Simulation summary

HgGeBr4 (space group C2/m) by r2SCAN+rVV10 -> exfoliation energy 12.8 meV/Å², exfoliation energy 60 meV/atom, exfoliation energy from a better stacking 13.1 meV/Å²
MgAl2S4 (space group R-3m) by r2SCAN+rVV10 -> exfoliation energy 15.1 meV/Å², exfoliation energy 25 meV/atom, layer ionisation energy 5.60 eV, layer electron affinity 3.07 eV
Bi2Pt2AuTe4 (space group P-3m1) by r2SCAN+D4 -> exfoliation energy 32.9 meV/Å², exfoliation energy without the dispersion term 13.0 meV/Å²
GeSbTe3 (space group R3m) by r2SCAN+rVV10 -> exfoliation energy 23.6 meV/Å², exfoliation energy without the dispersion term 7.69 meV/Å²
LaSe2S (space group Cmcm) by r2SCAN+rVV10 -> exfoliation energy 22.4 meV/Å², exfoliation energy 44 meV/atom, layer states at Fermi level 0.16 per eV per atom, layer work function 5.82 eV, layer thickness between outermost nuclei 8.79 Å
TiMoBi (space group Cmcm) by r2SCAN+rVV10 -> exfoliation energy 30.0 meV/Å², exfoliation energy 55 meV/atom, exfoliation energy from a better stacking 34.5 meV/Å², layer states at Fermi level 0.87 per eV per atom, layer work function 4.01 eV
HfTeSe (space group P3m1) by optB86b-vdW -> exfoliation energy 23.6 meV/Å²
LiSc3Cl8 (space group R-3m) by r2SCAN+rVV10 -> exfoliation energy 12.4 meV/Å², exfoliation energy 47 meV/atom, layer states at Fermi level 0.23 per eV per atom, layer work function 3.90 eV
Ni2FeTe3 (space group P2_1/m) by r2SCAN+rVV10 -> exfoliation energy 26.1 meV/Å², exfoliation energy 83 meV/atom, layer states at Fermi level 0.41 per eV per atom, layer work function 4.68 eV, layer net moment 2.85 μB per formula unit
InGeSe (space group R-3m) by r2SCAN+rVV10 -> exfoliation energy 16.0 meV/Å², depth of a free layer's highest filled level below the vacuum's 5.725 eV, net moment of a free layer 0 μB per nm², calculated excess of a free layer's least direct gap over its band gap 0.00 eV, calculated excess of a free layer's band gap over the crystal's 0.79 eV
ZnMnIn4S8 (space group Cm) by r2SCAN+rVV10 -> exfoliation energy 21.56 meV/Å²
SbAsSe3 (space group P2_1/m) by r2SCAN+rVV10 -> exfoliation energy 25.9 meV/Å², exfoliation energy 112 meV/atom, layer ionisation energy 5.07 eV
InGa2Te3 (space group C2/m) by r2SCAN+rVV10 -> exfoliation energy 14.3 meV/Å², exfoliation energy 59 meV/atom, layer ionisation energy 5.24 eV, layer electron affinity 3.61 eV
BiReO5 (space group P-1) by rev-vdW-DF2 -> exfoliation energy 16.6 meV/Å²
Pb3As2 (space group R-3m) by r2SCAN+rVV10 -> exfoliation energy 35.55 meV/Å²
In2Se3 (space group Cm) by r2SCAN+rVV10 -> exfoliation energy 35.8 meV/Å², exfoliation energy without the dispersion term 21.3 meV/Å²
SrB2H6 (space group R3m) by r2SCAN+rVV10 -> exfoliation energy 12.0 meV/Å², exfoliation energy 24 meV/atom, layer ionisation energy 6.84 eV, layer electron affinity 1.68 eV, layer thickness between outermost nuclei 2.79 Å
Ge3As2Te6 (space group R-3m) by r2SCAN+D4 -> exfoliation energy 17.0 meV/Å²
Ba4PdP (space group P2/m) by r2SCAN+rVV10 -> exfoliation energy 35.4 meV/Å², exfoliation energy 217 meV/atom, exfoliation energy from a better stacking 36.0 meV/Å², layer states at Fermi level 0.90 per eV per atom, layer work function 2.70 eV
Ge2MoF8 (space group P-1) by r2SCAN+U+rVV10 -> exfoliation energy 16.9 meV/Å², exfoliation energy 51 meV/atom, layer ionisation energy 6.83 eV, layer electron affinity 4.74 eV
β-GaS (space group P6_3/mmc) by r2SCAN+rVV10 -> exfoliation energy 15.4 meV/Å²
Pd2S3 (space group Cmcm) by r2SCAN+rVV10 -> exfoliation energy 18.9 meV/Å², exfoliation energy 63 meV/atom, layer ionisation energy 5.15 eV, layer electron affinity 4.62 eV
LuI2 (space group P-3m1) by r2SCAN+D4 -> exfoliation energy 11.9 meV/Å²
Ba4Cu (space group Cmce) by r2SCAN+rVV10 -> exfoliation energy 45.9 meV/Å², exfoliation energy 310 meV/atom, layer states at Fermi level 0.99 per eV per atom, layer work function 2.39 eV, layer net moment 0.86 μB per formula unit
KPuBr4 (space group C2/m) by r2SCAN+rVV10 -> exfoliation energy 10.0 meV/Å², exfoliation energy 62 meV/atom, layer ionisation energy 5.99 eV, layer electron affinity 5.10 eV
LuHI2 (space group P6_3/mmc) by r2SCAN+rVV10 -> exfoliation energy 15.5 meV/Å², exfoliation energy 51 meV/atom, exfoliation energy from a better stacking 15.8 meV/Å²
Ca2NiO3Br (space group P4/nmm) by r2SCAN+U+rVV10 -> exfoliation energy 18.2 meV/Å², exfoliation energy 18 meV/atom, layer states at Fermi level 0.15 per eV per atom, layer band overlap 0.41 eV
Co4(HPO2Cl)(H2PO2)3Cl4·4H2O (space group P1) by r2SCAN+U+rVV10 -> exfoliation energy 9.9 meV/Å²
HfVSe4 (space group C2/m) by r2SCAN+rVV10 -> exfoliation energy 20.8 meV/Å², exfoliation energy 78 meV/atom, exfoliation energy from a better stacking 21.4 meV/Å², layer states at Fermi level 0.22 per eV per atom, layer work function 5.79 eV
CrO(PO4) (space group P4/n) by r2SCAN+U+rVV10 -> exfoliation energy 24.7 meV/Å², exfoliation energy 61 meV/atom, layer ionisation energy 7.89 eV, layer electron affinity 5.70 eV
VSe2 (space group Fmm2) by r2SCAN+rVV10 -> exfoliation energy 20.3 meV/Å², exfoliation energy 65 meV/atom, exfoliation energy from a better stacking 21.7 meV/Å², layer ionisation energy 5.93 eV, layer electron affinity 5.29 eV